r2SCAN with HSE06 band edges gives O vacancy in post-perovskite MgGeO3 (space group Cmcm) (site 8f at 0 0.37 0.56) (remark: further charges may be stable) a zero-phonon transition energy for hole capture by the q = 0 defect of 2.87 eV, a reorganization energy for hole capture by the q = 0 defect of 1.37 eV, an average phonon energy for hole capture in charge state 0 of 57 meV, a lower bound on the Huang–Rhys factor S for hole capture in charge state 0 of 24.2, a classical nonradiative hole-trapping barrier (defect charge 0 before capture) of 0.41 eV and a PL band maximum ħω_max for radiative capture of a VBM hole in charge state 0 of 1.50 eV.